F4 Ni1 Zn1 in Cmmm, #65 / r²SCAN+U / stiffness coefficient c11: 208 GPa / stiffness coefficient c12: 33.3 GPa / stiffness coefficient c13: 97.6 GPa / stiffness coefficient c22: 229 GPa / stiffness coefficient c23: 95.6 GPa / stiffness coefficient c33: 216 GPa
Al1 N3 Si1 Zn1 in P21, #4 / HSE06 / calculated smallest valence-to-conduction band separation at the same k-point: 5.13 eV / ρ_calc: 4.36 g/cm^3 / energy relative to competing phases: 5 meV/atom
Cl6 Co1 Sn1 in R-3, #148 / r2SCAN / elastic stiffness coefficient c44: 28.08 GPa / ω_max(Γ) of the simulation cell: 302.7 cm^-1 / largest local spin magnetic moment μ_spin: 2.632 Bohr magnetons / ν_VRH: 0.220 / aggregate compressional wave velocity V_P: 4.219 km/s / aggregate shear-wave velocity V_S: 2.527 km/s
Ba3 Ge1 O5 in P4/ncc, #130 / r2SCAN / strongest infrared line wavenumber: 705 cm^-1 / intensity of the strongest IR band: 1030 km/mol / total intensity of the IR-active modes: 5564 km/mol / highest LO frequency of the IR-active modes: 769 cm^-1
double perovskite Ba2LuRuO6, for T = 300 K / r2SCAN / force from third-order IFCs as % of that from second-order IFCs at classical thermal displacements: 16 / four-phonon scattering as a percentage of all scattering of heat-carrying phonons: 13 / 100 × κ_C/(κ_P + κ_C): 3
double perovskite Sr2NdTaO6, missing Nd atom, growth conditions giving the lowest defect formation energy / r²SCAN with HSE06 band edges / formation energy in the 0 charge state with the Fermi level at the valence band maximum: 4.52 eV / formation energy in the -2 charge state with the Fermi level at the valence band maximum: 7.13 eV / formation energy in the -3 charge state with the Fermi level at the valence band maximum: 8.53 eV
Be1 Cd3 S4 in I-42m, #121, missing Be atom / r²SCAN with HSE06 band edges (remark: further charges may be stable) / no-phonon line energy for electron trapping by the defect in charge state -1: 1.37 eV / structural relaxation energy after a defect of charge -1 captures an electron: 0.40 eV / average phonon energy ⟨ħω⟩ for electron trapping at a defect of charge -1: 20 meV / lower bound on the Huang–Rhys factor S for electron capture in charge state -1: 19.8 / classical barrier for nonradiative electron capture in the -1 charge state: 0.59 eV / peak photon energy emitted if electron capture by the -1 charge state is radiative: 0.97 eV
Rh2FeSb in I4/mmm, (101) surface, ending in half a plane of Fe over Rh / r2SCAN / directionally averaged tensile surface stress: 0.1 N/m
film of Fm-3m Au(100) on R-3m NaTlO2(10-14) / r²SCAN+rVV10 with HSE06 band edges (remark: this method failed a lab check: a barrier's change between two metals on one substrate) / n-SBH: -0.0528 eV / p-SBH: 1.88 eV
Au4 In1 in I4/m, #87 / HISS+SOC / DOS within ~0.2 eV of E_F: 0.235 states/eV per atom
Dy2 Nd1 Rb3 S6 in C2/m, #12 / r²SCAN+rVV10 / distance between the nearest dysprosium and sulfur atoms: 2.77 angstrom / distance between the nearest neodymium and sulfur atoms: 2.84 angstrom / distance between the nearest rubidium and sulfur atoms: 3.27 angstrom
C4 Ga1 V6 in Cmcm, #63 / r2SCAN / bulk modulus K: 242 GPa